Na3PoS2 in Ibam by r2SCAN+rVV10 → mean Bader effective charge QB of Na 0.85 e, mean Bader effective charge QB of Po 0.16 e, mean Bader effective charge QB of S -1.35 e
Rb2PbSb2 in C2/m by r2SCAN+rVV10 → mean Bader effective charge QB of Rb 0.73 e, mean Bader effective charge QB of Pb 0.06 e, mean Bader effective charge QB of Sb -0.76 e
monoclinic Rb2InPuCl6 in #14 by r2SCAN+U → mean Bader effective charge QB of Rb 0.88 e, mean Bader effective charge QB of In 0.82 e, mean Bader effective charge QB of Pu 2.05 e, mean Bader effective charge QB of Cl -0.77 e
cubic MnSb3 in #204 by r2SCAN+rVV10 → mean Bader effective charge QB of Mn 0.61 e, mean Bader effective charge QB of Sb -0.20 e
orthorhombic ScTi2Ru in #71 by r²SCAN → mean Bader effective charge QB of Sc 1.40 e, mean Bader effective charge QB of Ti 0.53 e, mean Bader effective charge QB of Ru -2.45 e
Cu4BiP10 in R3m by r²SCAN → mean Bader effective charge QB of Cu 0.23 e, mean Bader effective charge QB of Bi 0.60 e, mean Bader effective charge QB of P -0.15 e
CaPt4Ge2 in P42/mnm by r²SCAN → mean Bader effective charge QB of Ca 1.45 e, mean Bader effective charge QB of Pt -0.61 e, mean Bader effective charge QB of Ge 0.50 e
monoclinic Rb2K3TlBr6 in #12 by r2SCAN+rVV10 → mean Bader effective charge QB of Rb 0.83 e, mean Bader effective charge QB of K 0.84 e, mean Bader effective charge QB of Tl 0.67 e, mean Bader effective charge QB of Br -0.81 e